{"formula": "ScTi2InC", "sg": "P4/mmm", "xc": "DFT (r2SCAN)", "density of states within about 0.4 eV of the Fermi energy [states/eV per atom]": 0.650}